Computed values

## amorphous Hf0.8Ho0.2O1.63N0.18 on GaN
r²SCAN results
remark: a learned potential made the glass
gate insulator density ρ$_{ins}$: 8.97 g cm⁻³
high-frequency dielectric constant of the insulator: 4.31

## C12H22N10O8 (P-1)
r2SCAN+rVV10 shifted to the HSE06 gap results
refractive index extrapolated to infinite wavelength: 1.76
high-frequency dielectric constant ε$_{∞}$: 3.11
index of refraction at 589 nm: 1.84
birefringence Δn at long wavelengths: 0.393
refractive-index anisotropy at 589 nm: 0.526
Abbe number: 11

## amorphous Si0.8Al0.2O0.42N0.99 on GaN
dielectric-dependent PBE0 results
remark: a learned potential made the glass
calculated insulator band gap: 5.499 eV

## Hf1 Mo1 V4 (No. 216)
HSE results
formation enthalpy: -0.02 eV per atom

## Sb3 Te4 (No. 166), at 1.5 GPa
r2SCAN+D3(BJ) results
a: 4.405 Å
lattice parameter c: 38.38 Å
mass density: 6.765 g cm⁻³
⟨d$_{NN}$⟩: 3.034 Å
shortest Te–neighbor distance in the first coordination shell: 3.001 Å
maximum distance from Te to its first-shell neighbors: 3.169 Å

## Lu$_{2}$SiO$_{5}$ (LSO) (No. 14), Si-site As
r2SCAN with HSE06 band edges results
zero-phonon line energy E$_{ZPL}$ for capture of a hole by the defect with charge -1: 3.33 eV
E$_{rel}$ (h⁺ capture at q = -1): 1.54 eV
average vibrational quantum for hole capture by a center of charge -1: 50 meV
Huang–Rhys factor (lower bound) for hole capture in the -1 charge state: 30.8
classical barrier height E$_{b}$ for nonradiative h⁺ capture at q = -1: 0.52 eV
emission peak energy for radiative hole capture in charge state -1: 1.79 eV

## Al3 As1 Sb2 (No. 186)
r²SCAN results
electron effective mass m*: 0.14 m_e

## F9 Ni1 Pd2 (No. 150)
r2SCAN+U results
V$_{zz}$(Ni): -3.05 ×10²¹ V/m²
η of the EFG at Ni: 0.33
absolute value of eQV_zz/h at the nickel nucleus: 11.9 MHz
highest nuclear quadrupole resonance frequency of nickel: 6.08 MHz

## Bi4 Te1 Y5 (No. 71)
r2SCAN+rVV10 results
color coordinate L*: 70
a* value: -1
b*: 0.00
chroma C*: 1

## InB3N4 (P-4m2)
HSE results
calculated minimum direct band gap: 2.949 eV
directional harmonic mean hole mass ⟨1/m$_{h}$*⟩⁻¹: 0.771 m_e
Voigt–Reuss–Hill shear modulus: 200.5 GPa
Hill-averaged Young's modulus: 493.6 GPa
stiffness matrix element C11: 654.0 GPa
stiffness matrix element C12: 67.51 GPa

## Ba1 Ge7 P12 (No. 148), valence-band holes
r2SCAN + spin-orbit coupling results
remark: The undoped crystal's own electrons and holes change the coefficient by 10 μV/K or more up to 10¹⁸ per cm³ at 900 K, and the second set's often at heavier doping and lower temperature too. Those values hang on the gap, and on giving electrons and holes the same relaxation time. r2SCAN usually makes a gap too narrow. HSE06 gives these bands a gap of 1.62 eV
(PF/τ)_max (300 K, abs(S) ≥ 100 μV/K): 9.9 ×10¹⁰ W/(m K² s)

## Cd1 Cs1 Lu1 S3 (No. 63)
SCAN results
directional harmonic mean hole mass ⟨1/m$_{h}$*⟩⁻¹: 0.737 m_e